Crystal; Symmetry; Method; max. polar LO freq. [cm-1]
I6 O18 Rb2 Sn1; R3̄; r²SCAN; 834
Li1 Nb1 O6 W1; P4̄2₁m; r²SCAN; 980
Hf(SeO₃)₂ (hafnium(IV) selenite); P2₁/c; r²SCAN; 916
orthorhombic sodamide; -; r²SCAN; 3449
h-yttrium indate; -; r²SCAN; 650
Hg1 Mg1 P4 Sn2; I4̄; r2SCAN and r2SCAN+rVV10; 380
chalcopyrite CuAlSe2; I-42d; r²SCAN; 388
Ag1 La1 Sr1 Te3; Cmcm; r2SCAN and r2SCAN+rVV10; 164
Cu(IO3)2; P21/m; r2SCAN+rVV10 and HSE06; 847
CaTiF5; C2/c; r2SCAN+U and HSE06; 709
CsCdBr₃ (caesium cadmium bromide); P6₃/mmc; r2SCAN and r2SCAN+rVV10; 176
Hg1 P2; R3m; r2SCAN and r2SCAN+rVV10; 539
Ba2 Ge5 O18 Si3; P6̄; r²SCAN; 1132
B1 Ba3 O7 P1; P6₃mc; r²SCAN; 1256
Be2Sn2AsP3; C2; r²SCAN; 581
Cs2 F6 K1 Rh1; Fm3̄m; r²SCAN; 549
K1 O6 Te2 Y1; Pnma; r²SCAN; 821
calcite-type indium orthoborate; -; r²SCAN; 1389
Ag2 Cu1 N4 O12; P1̄; r2SCAN and HSE06; 1535
In1 S5 Sc1 Sr2; Cmc2₁; r²SCAN; 378
Ba2 O8 P2 Pd1; C2/m; r²SCAN; 1159
Ba2 N4 Ti1 Zr1; P4mm; r²SCAN; 820
WOCl₄ (tungsten(VI) oxytetrachloride); I4; r2SCAN and r2SCAN+rVV10; 919